{"formula": "La2Te2S", "sg": "Cmc21", "case": "holes", "xc": "r²SCAN with spin–orbit coupling", "S (600 K, doping 1e+18 cm⁻³) [uV/K]": 675, "S (600 K, doping 1e+19 cm⁻³) [uV/K]": 477, "S (600 K, doping 1e+20 cm⁻³) [uV/K]": 285, "S (600 K, doping 1e+21 cm⁻³) [uV/K]": 120}
{"formula": "Ca3SiO4Br2", "sg": "P-1", "case": "electrons", "xc": "r²SCAN with spin–orbit coupling", "S (600 K, doping 1e+18 cm⁻³) [uV/K]": -469, "S (600 K, doping 1e+19 cm⁻³) [uV/K]": -275, "S (600 K, doping 1e+20 cm⁻³) [uV/K]": -109}